| crystal | symmetry | functional | Cu–Cu nearest-neighbor distance [Å] | minimum Cu–Ag interatomic distance [Å] | minimum La–Cu interatomic distance [Å] |
|---|---|---|---|---|---|
| LaCu2Ag | Cmcm | r²SCAN | 2.39 | 2.59 | 3.12 |